Simulation summary

Ti$_2$IrGa$_3$ (P6$_3$/mmc) | r2SCAN | magnitude of the Ti spin magnetic moment with spin-orbit coupling 0.48 μ_B
Mg3ZnO4 (Pmmm), -1% uniaxial strain along [010] | LDA | average volume per atom 9.1 Å³/atom
PdPt3Ge2 (Pmc21), neutral Pt vacancy (site 3 of 3), 24-atom cell, from the pure elements | LDA (remark: doubtful: it includes the strain energy of another functional's geometry) | defect formation enthalpy ΔH$_f$ 0.62 eV
Eu$_3$As$_2$S$_8$ (R$\bar{3}$c) | r2SCAN+rVV10 (remark: without LO-TO splitting) | maximum zone-center phonon frequency (no LO-TO splitting) 408 cm⁻¹
BaCuScTe$_3$ (Cmcm), mobile holes (h⁺) | HSE06 + SOC | S at carrier concentration 1e+18 cm⁻³ and T = 900 K 246 uV/K | S at carrier concentration 1e+19 cm⁻³ and T = 900 K 329 uV/K | S at carrier concentration 1e+20 cm⁻³ and T = 900 K 173 uV/K
Ba$_3$Si$_6$O$_{12}$N$_2$ (P$\bar{3}$) | r2SCAN | electron effective mass 0.53 m_e
MnFe$_2$(PO$_4$)$_3$ (C2/c) | r2SCAN+U | Pugh's ductility index (B/G) 2.40 | longitudinal sound velocity v$_L$ 7.21 km/s | speed of sound (transverse waves) 3.73 km/s | v$_m$ 4.18 km/s | Θ$_D$ 545 K | minimum lattice contribution to the thermal conductivity 1.6 W/m-K
LuBiC$_3$N$_6$ (R3), +1% (0001) biaxial strain | r2SCANh | calculated electronic band gap 3.94 eV
Rb$_2$LaNb$_2$O$_7$ (Cmcm) | r2SCAN | interband part of Im ε(ω) at a photon energy of 3 eV 0.28 | interband part of Im ε(ω) at a photon energy of 5 eV 2.1
CsLaP$_4$O$_{12}$ (P2$_1$) | r2SCAN + SOC | spin splitting of the valence band 4 meV | spin-splitting energy ΔE (CB) 6 meV
Ti4Co2Zn5 (P2/m) | r2SCAN | nearest-neighbour bond length d(Ti–Co) 2.39 Å | nearest-neighbour Zn–Zn distance 2.47 Å | nearest-neighbour bond length d(Co–Zn) 2.51 Å
Bi$_2$OS$_2$ (Cmc2$_1$) | r2SCAN + SOC (remark: The undoped crystal's own electrons and holes change the coefficient by 10 μV/K or more up to 10¹⁸ per cm³ at 900 K, and the second set's often at heavier doping and lower temperature too. Those values hang on the gap, and on giving electrons and holes the same relaxation time. r2SCAN usually makes a gap too narrow. HSE06 gives these bands a gap of 1.29 eV) | σ$_{aa}$/τ at zero doping and T = 600 K 0.00026 ×10¹⁸ per Ω m s | σ$_{aa}$/τ at zero doping and T = 900 K 0.012 ×10¹⁸ per Ω m s | relaxation-time-normalized electrical conductivity of the undoped crystal parallel to the b axis at 600 K 0.00031 ×10¹⁸ per Ω m s | relaxation-time-normalized electrical conductivity of the undoped crystal parallel to the b axis at 900 K 0.014 ×10¹⁸ per Ω m s | intrinsic c-axis conductivity per unit relaxation time (σ$_c$/τ) at T = 600 K 0.00017 ×10¹⁸ per Ω m s | intrinsic c-axis conductivity per unit relaxation time (σ$_c$/τ) at T = 900 K 0.0077 ×10¹⁸ per Ω m s